Calculated properties

MgNi5 [Cmmm] by DFT-HSE06 => net moment 0.54 μB/atom
UCuPO [No. 129] by DFT-r2SCAN => electron density of states mass 2.7 m_e, effective density of conduction states at 300 K 1.1e+20 per cm³, distance to the next conduction band of its spin 0.00 eV, hole mass 1.9 m_e, hole density of states mass 3.3 m_e, effective density of valence states at 300 K 1.5e+20 per cm³
Ba4Mn3TiO12 [R-3m] by r2SCAN+U => shear modulus 75.3 GPa, Young's modulus 191 GPa, Poisson ratio 0.27, density 6.15 g/cm³, hydrostatic bulk modulus 135 GPa, universal anisotropy index 0.44
FeMoO4 [P2/c], (010) surface, ending in 2 O over Mo, from the bulk band edges by DFT-HSE06 => surface electron affinity 5.57 eV
LaY₃ [No. 187] by SevenNet-l3i5 (machine-learned potential) => volume 33.8 Å³/atom
Rb3Au2TlSb2 [Pm] by r2SCAN+rVV10 => distance to the next valence band 1.01 eV
Ti₅Si₂Te₂ [No. 64] by DFT-r2SCAN => field gradient Vzz (Si) 1.56 ×10²¹ V/m², field gradient's asymmetry (Si) 0.17, field gradient Vzz (Te) 7.41 ×10²¹ V/m², field gradient's asymmetry (Te) 0.89
AgCuIn₂Te₄ [No. 121], calculated at 300 K by r2SCAN+rVV10 => frequency below which heat is carried in 100 nm grains (50%) 37 cm-1, frequency below which heat is carried in 100 nm grains (90%) 79 cm-1
C₉H₅O₅Re [No. 2] by r2SCAN+rVV10 shifted to the HSE06 gap => onset of direct absorption at 1 per μm 4.35 eV, theoretical onset above band gap 0.05 eV, onset of direct absorption at 10 per μm 4.38 eV, direct absorption at 589 nm 0.00 per μm, efficiency of an ideal solar cell 0.5 μm thick by direct absorption 0.0 %
B20 RuGe [No. 198] by DFT-r2SCAN => volume 14.3 Å³/atom
Pd3PtSe8 [R-3m] by DFT-HSE06 => theoretical layer band gap 1.14 eV
Li₂ZnBr₂Cl₂ [No. 35] by r2SCAN+D3(BJ) => mean electronic relative permittivity 2.826, long-wavelength refractive index (mean over directions) 1.681
Zn₂Sn₂As₃N [No. 5] by DFT-r2SCAN => mean on site force constant (Zn) 103 N/m, mean on site force constant (Sn) 192 N/m, mean on site force constant (As) 153 N/m, mean on site force constant (N) 188 N/m
Cs₂TiI₄ [No. 69] by DFT-HSE06 => theoretical least direct gap 2.67 eV, theoretical band gap with spin-orbit coupling 2.52 eV
InAl2PAs2 [P3m1], +2% uniaxial strain along [0001] by DFT-r2SCAN => volume 24.0 Å³/atom
ordered In₀.₇₅Al₀.₂₅P₀.₇₅As₀.₂₅ [No. 6], with the lattice vectors of In₃AlP₃Sb by HSE03 => theoretical smallest direct gap 1.002 eV
Ba₂PdPt₄As₃ [No. 115] by DFT-r2SCAN => absorption of a small sphere in water (400 to 700 nm) 19 μm²/μm³, absorption of a small sphere in water (700 to 1350 nm) 8.2 μm²/μm³
TiTa₂S₂Se₄ [No. 156] by rev-vdW-DF2 => volume 21.6 Å³/atom
ordered Hf₀.₅Zr₀.₂₅Ti₀.₂₅N [No. 10] by DFT-r2SCAN => electrons per atom (filled shells, N 2p) 4.2, band centre from the Fermi level (filled shells, N 2p) -5.61 eV
ZnSeF₆ [No. 62] by r2SCAN+rVV10 => density 3.96 g/cm³, cohesive energy 3.28 eV/atom
SiGeO4 [Cmmm] by DFT-r2SCAN (remark: without LO-TO splitting) => top optical phonon 906 cm-1
Au₃In₂Sb₂ [No. 12] by DFT-r2SCAN => unscreened plasma energy of free electrons 5.67 eV, least unscreened plasma energy over polarisations 4.82 eV, lowest plasmon 12.02 eV, plasmonic quality −ε1/ε2 at 633 nm 0.41, sunlight absorbed by an opaque piece 30 %, daylight through a 10 nm film 17 %
Ca3Ge3Mo2O12 [Ia-3d] by r2SCAN+U => mean electron mass 0.49 m_e
Ge(TeO₃)₂ [No. 14], neutral Te vacancy, Te-rich conditions by DFT-r2SCAN => defect formation energy 6.04 eV